Simulation summary

We ran r²SCAN on Ti₃VGe₂C₂ (P3m1, no. 156) and found that its imaginary part of the dielectric constant due to interband transitions at 3 eV is 15 and its imaginary part of the dielectric constant due to interband transitions at 5 eV is 13. When Cr₂Ru₅Rh₅ (Pmma, no. 51) (superlattice with a 2 + 2 repeat) is calculated with SevenNet-0 (machine-learned potential) (remark: doubtful: it relaxed to a cell whose proportions differ from the given one's by over 8%), the atomic volume is 13.9 Å3/atom. We ran r2SCAN with HSE06 band edges on Co on Ga's site in CdGaON (Pca21) and found that its no. of unpaired electrons for defect charge +2 is 0.00, its no. of unpaired electrons for defect charge +1 is 5 and its no. of unpaired electrons for defect charge 0 is 4. When CsK₂RhCl₆ (Pmmn, no. 59) is calculated with r2SCAN+rVV10, the n(Cl 3p) per atom summed over filled states is 5.6 and the chlorine 3p band centre (filled states only, valence band top at zero) is -2.29 eV. When La₂MgS₃ (P3̄m1, no. 164) is calculated with r²SCAN, the VLT (10 nm film) is 77 %, the hyperbolic bandwidth is 0.98 eV and the average interband contribution to Im(ε) in the 800–2500 nm range is 8.1. When α-KMo₂O₂(PO₄)(P₂O₇) is calculated with r2SCAN+U, the n(K 3p) per atom summed over filled states is 6.0, the potassium 3p band centre (filled states only, valence band top at zero) is -12.23 eV, the n(Mo 4d) per atom summed over filled states is 3.5, the molybdenum 4d band centre (filled states only, valence band top at zero) is -4.50 eV, the n(P 3p) per atom summed over filled states is 1.1 and the phosphorus 3p band centre (filled states only, valence band top at zero) is -6.32 eV. We ran HSEsol on MoPt (P4/nmm, no. 129) and found that its DOS within ~0.2 eV of EF is 0.441 states/eV per atom and its mean carrier speed at the Fermi energy is 7.338 10⁵ m/s. When Cd₂HgS₂Se (Imm2, no. 44) is calculated with PET-OMAD-S (machine-learned potential) (remark: without LO-TO splitting), the maximum zone-center phonon frequency (no LO-TO splitting) is 277 1/cm. We ran r²SCAN on NbV₂Mo (Pmma, no. 51) and found that its wavelength of the dip in R(λ) is 420 nm and its dip reflectance is 55 %. We ran r2SCAN+U and HSE06 on FePO4 (Pbca) and found that its static εr is 5.2. When Sc₂Zr₂Fe₂SiGe₃ (Cm, no. 8) is calculated with HSE06, the atomic volume is 16.4 Å3/atom. When CdZnGaAl₂ (I4mm, no. 107) is calculated with PBEsol+D3, the formation energy from the elements is 0.07 eV per atom.